Calculated properties

RbGe$_{3}$AsS$_{5}$ [P1] was studied in r²SCAN+rVV10, where its unit cell volume (Z = 2) equals 503.6 Å³. Within DFT (r2SCAN), Ti3Cu2O [P4132] is found to have a unit cell volume of 299.5 Å³, a number of formula units Z of 4 and a volume per atom of 12.48 Å³. chalcopyrite MgSiP2 [I-42d] was studied in PW91, where its unit cell volume equals 345.3 Å³ and its number of formula units Z equals 4. Ba$_{4}$Te$_{3}$Se [Im$\bar{3}$m] was studied in MS-PBEl, where its unit cell volume (16 atoms) equals 596.1 Å³. Within hybrid DFT (HSE06), K$_{2}$Al$_{2}$As$_{2}$O [P$\bar{1}$] is found to have a unit cell volume of 158.7 Å³ and a number of atoms in the cell of 7. GaB$_{2}$NP$_{2}$ [P3m1] was studied in DFT (r2SCAN), where its unit cell volume equals 70.64 Å³ and its number of atoms in the cell equals 6. NaMg$_{2}$AlS$_{4}$ [I$\bar{4}$2m] was studied in hybrid DFT (HSE06), where its unit cell volume (16 atoms) equals 364.1 Å³ and its volume per atom equals 22.75 Å³. KMoCl$_{6}$ [P2$_{1}$/m] was studied in r²SCAN+U+rVV10, where its unit cell volume (16 atoms) equals 448.5 Å³ and its volume per atom equals 28.03 Å³. PbSi$_{8}$C [R3m] was studied in GFN1-xTB (tight binding), where its unit cell volume (hexagonal axes) equals 639.3 Å³ and its number of atoms in the cell equals 30. Within DFT (PBEsol), NaCu$_{4}$Sb [F$\bar{4}$3m] is found to have a unit cell volume (Z = 4) of 349.7 Å³. Within DFT (r2SCAN), Sc2HfN3 [P63/mmc] is found to have a unit cell volume (Z = 2) of 137.0 Å³. Within rVV10, bismuth sulfide chloride [P3m1] is found to have a unit cell volume (Z = 1) of 84.77 Å³ and a volume per atom of 28.26 Å³. Within DFT (r2SCAN), AlB$_{3}$C$_{3}$ [P6$_{3}$22] is found to have a unit cell volume of 123.5 Å³ and a number of atoms in the cell of 14. Within SevenNet-0 (machine-learned potential), MoRh$_{2}$ [P6$_{3}$/mmc] is found to have a unit cell volume (6 atoms) of 89.15 Å³. Cs$_{8}$In$_{6}$Si$_{7}$O$_{26}$ [Cm] was studied in r²SCANh, where its unit cell volume (Z = 2) equals 1603 Å³. Within DFT (PBEsol), TiHf3S6Se2 [R-3m] is found to have a unit cell volume (hexagonal axes, 36 atoms) of 789.6 Å³. Within DFT (LDA), Ga$_{2}$AlBN$_{4}$ [R3m] is found to have a unit cell volume (hexagonal axes, 24 atoms) of 230.4 Å³. Within r²SCAN+U, Rb$_{2}$VF$_{4}$ [I4/mmm] is found to have a unit cell volume (Z = 2) of 241.1 Å³ and a volume per atom of 17.22 Å³. Within SevenNet-0 (machine-learned potential), Cd2BiSbGa2S8 [C2] is found to have a unit cell volume of 751.3 Å³, a number of atoms in the cell of 28 and a volume per atom of 26.83 Å³. SrZr$_{8}$Nb$_{7}$C$_{16}$ [P$\bar{1}$] was studied in DFT (r2SCAN), where its unit cell volume equals 398.7 Å³ and its number of atoms in the cell equals 32. Within DFT (r2SCAN), LaCuZn3 [Cmcm] is found to have a unit cell volume (20 atoms) of 375.0 Å³ and a volume per atom of 18.75 Å³. Within PET-OMat-S (machine-learned potential), LaAuZn2Ge [Imm2] is found to have a unit cell volume of 204.0 Å³ and a number of formula units Z of 2. HfSn2S6 [C2/m] was studied in r²SCAN+D3(BJ), where its unit cell volume equals 411.9 Å³ and its number of formula units Z equals 2. Within SevenNet-0 (machine-learned potential), Lu$_{3}$ZrS$_{4}$ [Pm$\bar{3}$m] is found to have a unit cell volume of 152.1 Å³, a number of atoms in the cell of 8 and a volume per atom of 19.01 Å³. LiGe$_{2}$ [R$\bar{3}$m] was studied in DFT (PBEsol), where its unit cell volume (hexagonal axes) equals 170.7 Å³ and its number of atoms in the cell equals 9. WMo [Cmme] was studied in EAM (force field), where its unit cell volume (8 atoms) equals 126.2 Å³. Within DFT (r2SCAN), Nb$_{2}$Ni [I4/mcm] is found to have a unit cell volume of 186.8 Å³ and a number of atoms in the cell of 12. Within DFT (r2SCAN), HfSnO$_{4}$ [P2/c] is found to have a unit cell volume (Z = 2) of 145.1 Å³ and a volume per atom of 12.09 Å³. SrRhGa$_{3}$ [P6$_{3}$/mmc] was studied in DFT (r2SCAN), where its unit cell volume (Z = 2) equals 199.5 Å³. Within r²SCAN+rVV10, LaScSbF [I4/mmm] is found to have a unit cell volume of 360.2 Å³, a number of formula units Z of 4 and a volume per atom of 22.51 Å³. HfAu [P4/nmm] was studied in DFT (PBEsol), where its unit cell volume equals 75.36 Å³, its number of atoms in the cell equals 4 and its volume per atom equals 18.84 Å³. V2MnAl [P42/mmc] was studied in PET-OMat-S (machine-learned potential), where its unit cell volume (8 atoms) equals 102.7 Å³.